DFT results

At the DFT-r2SCAN level, BeGeN₂(110) [Pna2₁] (GeN-terminated, with GeN and BeN beneath) shows an outward displacement of the outermost N atoms relative to the slab centre of 0.38 Å and an outward displacement of the outermost Ge atoms relative to the slab centre of -0.07 Å.
According to DFT-r2SCAN, B₄ErNi(211) [Pbam] (B4ErNi-terminated, with B4ErNi beneath) has an outward displacement of the outermost Er atoms relative to the slab centre of 0.02 Å and an outward displacement of the outermost Ni atoms relative to the slab centre of -0.20 Å.
At the DFT-r2SCAN level, AsFMnSr(101) [P4/nmm] (Sr-terminated, with MnF beneath) shows an outward displacement of the outermost Sr atoms relative to the slab centre of -0.27 Å.
At the r²SCAN+rVV10 level, CuPt-ordered In₀.₅Ga₀.₅As(112̄0) [R3m] (InGaAs₂-terminated, with InGaAs₂ beneath) shows an outward displacement of the outermost Ga atoms relative to the slab centre of -0.57 Å and an outward displacement of the outermost In atoms relative to the slab centre of -0.35 Å.
At the DFT-r2SCAN level, Cu₂S₂Sr(001) [Pnma] (SrS-terminated, with Cu beneath) shows an outward displacement of the outermost S atoms relative to the slab centre of 0.04 Å and an outward displacement of the outermost Sr atoms relative to the slab centre of -0.31 Å.
According to DFT-r2SCAN, AsBePSn(010) [Cc] (As-terminated, with Sn beneath) has an outward displacement of the outermost As atoms relative to the slab centre of 0.10 Å.
At the DFT-r2SCAN level, CoFe₃(001) [Cmcm] (CoFe3-terminated, with CoFe3 beneath) shows an outward displacement of the outermost Fe atoms relative to the slab centre of 0.01 Å and an outward displacement of the outermost Co atoms relative to the slab centre of -0.07 Å.
According to r²SCAN+U, Mn₃Nb₆O₁₁(101̄0) [P3̄m1] (terminated by a half-occupied layer of O, with MnO beneath) has an outward displacement of the outermost O atoms relative to the slab centre of -0.08 Å.
At the DFT-r2SCAN level, ordered SrSn₀.₅Ge₀.₅(001) [P2₁/m] (Sr-terminated, with Ge beneath) shows an outward displacement of the outermost Sr atoms relative to the slab centre of -0.13 Å.
According to r²SCAN+rVV10, the (010) surface of YMgInTe3 [Cmcm] (ending in In over 2 Te) has an outward displacement of the outermost In atoms relative to the slab centre of -0.23 Å.
At the DFT-r2SCAN level, Hg(0001) [P6/mmm] (terminated by a half-occupied layer of Hg, with 2 Hg beneath) shows an outward displacement of the outermost Hg atoms relative to the slab centre of -0.06 Å.
According to DFT-r2SCAN, MgZn₃Zr(001) [Cmcm] (MgZn3Zr-terminated, with MgZn3Zr beneath) has an outward displacement of the outermost Mg atoms relative to the slab centre of 0.04 Å and an outward displacement of the outermost Zr atoms relative to the slab centre of -0.14 Å.
At the DFT-r2SCAN level, NbSc₂(001) [C2/m] (Sc-terminated, with ScNb beneath) shows an outward displacement of the outermost Sc atoms relative to the slab centre of -0.16 Å.
At the DFT-r2SCAN level, CuLuSe₃Sr(130) [Cmcm] (Cu-terminated, with SrSe beneath) shows an outward displacement of the outermost Cu atoms relative to the slab centre of -0.49 Å.
At the DFT-r2SCAN level, DyFe₂Ge₂(101) [I4/mmm] (terminated by a half-occupied layer of Dy, with Fe beneath) shows an outward displacement of the outermost Dy atoms relative to the slab centre of -0.35 Å.
At the r²SCAN+rVV10 level, CeSb₂(111) [Cmce] (Sb-terminated, with Ce and Ce beneath) shows an outward displacement of the outermost Sb atoms relative to the slab centre of -0.08 Å.
At the DFT-r2SCAN level, La₂O₇Zr₂ pyrochlore(211) (terminated by a half-occupied layer of LaZr, with 2 O beneath) shows an outward displacement of the outermost Zr atoms relative to the slab centre of -0.17 Å and an outward displacement of the outermost La atoms relative to the slab centre of -0.10 Å.
At the DFT-r2SCAN level, the (10-11) surface of CuIn [P6/mmm] (ending in half a plane of Cu over In) shows an outward displacement of the outermost Cu atoms relative to the slab centre of -0.43 Å.
According to DFT-r2SCAN, orthorhombic BaSi₂(100) [Pnma] (Ba-terminated, with Si, Ba and 3 Si beneath) has an outward displacement of the outermost Ba atoms relative to the slab centre of -0.27 Å.
At the DFT-r2SCAN level, the (010) surface of Zr3AlN [Cmcm] (ending in half a plane of Al over 2 Zr) shows an outward displacement of the outermost Al atoms relative to the slab centre of -0.12 Å.
According to DFT-r2SCAN, α-HoKO₈W₂(001) (O-terminated, with O and O beneath) has an outward displacement of the outermost O atoms relative to the slab centre of 0.29 Å.
According to r²SCAN+U, Ni₃O₈Zn₂(110) [C2/m] (O-terminated, with O and Zn beneath) has an outward displacement of the outermost O atoms relative to the slab centre of 0.06 Å.
At the r²SCAN+U level, MnO₆SeSr(0001) [P312] (terminated by a half-occupied layer of Sr, with 3 O beneath) shows an outward displacement of the outermost Sr atoms relative to the slab centre of -0.44 Å.
According to DFT-r2SCAN, CuKS₃U(100) [Cmcm] (CuKS3U-terminated, with CuKS3U beneath) has an outward displacement of the outermost K atoms relative to the slab centre of -0.02 Å, an outward displacement of the outermost Cu atoms relative to the slab centre of -0.50 Å and an outward displacement of the outermost U atoms relative to the slab centre of -0.19 Å.
According to DFT-r2SCAN, Ag₂SnSr₂(110) [C2/c] (terminated by a half-occupied layer of Sr, with Ag beneath) has an outward displacement of the outermost Sr atoms relative to the slab centre of -0.14 Å.
At the r²SCAN+rVV10 level, BeTe₂Zn(102) [I4̄2d] (Te-terminated, with Zn₂Be₂Te₂ beneath) shows an outward displacement of the outermost Te atoms relative to the slab centre of 0.17 Å.
According to DFT-r2SCAN, the (100) surface of Cr4Al11 [P-1] (ending in half a plane of Al over Al and 2 Al) has an outward displacement of the outermost Al atoms relative to the slab centre of -0.34 Å.
At the DFT-r2SCAN level, AlCo₂Si₂(011̄1) [P3̄m1] (Si-terminated, with Co beneath) shows an outward displacement of the outermost Si atoms relative to the slab centre of -0.32 Å.
At the DFT-r2SCAN level, Al₃Mn₂(111) [P4₁32] (terminated by a half-occupied layer of Al, with 3 Al and 3 Mn beneath) shows an outward displacement of the outermost Al atoms relative to the slab centre of -0.11 Å.
At the r²SCAN+U level, the (100) surface of CaCrP2O7 [P-1] (ending in O over O, O and Ca) shows an outward displacement of the outermost O atoms relative to the slab centre of -0.10 Å.
At the DFT-r2SCAN level, CO₂Ti₃(001) [Fddd] (terminated by a half-occupied layer of Ti₂O₂, with Ti₂CO beneath) shows an outward displacement of the outermost Ti atoms relative to the slab centre of -0.31 Å and an outward displacement of the outermost O atoms relative to the slab centre of -0.19 Å.
At the DFT-r2SCAN level, PSY(001) [Pnma] (S-terminated, with S and Y beneath) shows an outward displacement of the outermost S atoms relative to the slab centre of 0.06 Å.